Simulation summary

Compound  Space group  Functional  Cell volume V [Å³]  Number of formula units Z
ZrSi2CGe2  P3m1  DFT-PBE  101.0  1